Computed values

According to r2SCAN+rVV10, Nb2WO8(101) surface (Pmmn) has a surface energy of 0.9 J m⁻².
According to LDA, Au3Ag3Al2(10-10) surface (P-62m) (6.3 Å film) (remark: doubtful: it includes the strain energy of another functional's geometry) has a surface energy of 1.6 J m⁻².